Simulation summary

Formula & Symmetry & Functional & Result \\
\hline
LiMnPdGe & F$\bar{4}$3m & r²SCAN & volume of the unit cell 225.4 Å³; number of formula units Z 4 \\
HfW$_{23}$N$_{48}$ & C222 & r²SCAN & unit-cell volume 3028 Å³; number of atoms in the cell 144 \\
Zr$_{2}$Nb$_{3}$N$_{5}$ & P$\bar{6}$m2 & DFT-LDA & conventional cell volume 109.8 Å³; number of formula units Z 1 \\
Th$_{2}$Ru$_{3}$Ir$_{3}$B$_{4}$ & Imm2 & r²SCAN & unit cell volume (Z = 2) 327.4 Å³ \\
Pu2H2IBr3 & P3m1 & r2SCAN+rVV10 & unit cell volume 195.8 Å³; number of formula units Z 1; volume per atom 24.48 Å³ \\
CaCu$_{2}$ & I4/mmm & GGA-PBE & conventional cell volume (6 atoms) 111.5 Å³; volume per atom 18.59 Å³ \\
In$_{2}$TeSe$_{2}$ & R3m & r2SCAN+rVV10 & volume of the unit cell (hexagonal axes) 443.6 Å³; number of atoms in the cell 15; volume per atom 29.57 Å³ \\
Ca$_{4}$Au & Pm$\bar{3}$m & MS2 & cell volume V (Z = 1) 195.2 Å³ \\
Mo$_{6}$SbTe$_{8}$ & R$\bar{3}$ & GGA-PBEsol & volume of the unit cell (hexagonal axes, Z = 3) 1079 Å³; volume per atom 23.98 Å³ \\
InGa$_{2}$Al$_{2}$Sb$_{5}$ & I$\bar{4}$m2 & MS-B86bl & cell volume (20 atoms) 617.6 Å³; volume per atom 30.88 Å³ \\
halite (table salt) & - & GGA-PBEsol & volume of the unit cell 175.5 Å³; number of formula units Z 4 \\
KMn$_{3}$O$_{6}$ & Cmcm & r2SCAN+U & unit cell volume 566.8 Å³; number of formula units Z 4 \\
Au$_{2}$CdSiSe$_{2}$Te$_{2}$ & Fmm2 & MACE-MPA-0 (machine-learned potential) & unit cell volume (32 atoms) 926.5 Å³; volume per atom 28.95 Å³ \\
LiCu$_{3}$BeSi$_{2}$SeS$_{6}$ & Cc & HSE & unit cell volume (Z = 4) 1004 Å³; volume per atom 17.93 Å³ \\
GaAl$_{2}$ & P$\bar{3}$m1 & DFT-LDA & volume of the unit cell 48.11 Å³; number of formula units Z 1; volume per atom 16.04 Å³ \\
Ba$_{4}$SrCdN$_{2}$Bi$_{2}$ & Cmmm & AM05 & conventional cell volume (20 atoms) 600.8 Å³ \\
Sc$_{4}$AsS$_{3}$ & I4/mmm & r2SCAN+rVV10 & unit cell volume (16 atoms) 292.0 Å³; volume per atom 18.25 Å³ \\
KCuHfS$_{3}$ & Cmcm & r2SCAN+rVV10 & conventional cell volume 499.9 Å³; number of atoms in the cell 24; volume per atom 20.83 Å³ \\
zinc(II) sulfide (ZnS) & P3m1 & GGA-PBEsol & unit cell volume 307.5 Å³; number of formula units Z 8 \\
Mo$_{3}$WO$_{12}$ & Pm & HSE & volume of the conventional unit cell 224.7 Å³; number of atoms in the cell 16 \\
MgSnO3 & R32 & PET-OMAD-S (machine-learned potential) & unit cell volume (hexagonal axes) 339.4 Å³; number of atoms in the cell 30 \\
Ba$_{2}$MgB$_{2}$S$_{6}$ & C2/m & GGA-PBEsol & cell volume V (22 atoms) 480.0 Å³ \\
HfNbGaC & P$\bar{3}$m1 & SevenNet-l3i5 (machine-learned potential) & cell volume (Z = 2) 124.2 Å³ \\
HfTi$_{2}$VSe$_{8}$ & P2/m & GGA-PBEsol & unit cell volume 251.5 Å³; number of formula units Z 1; volume per atom 20.96 Å³ \\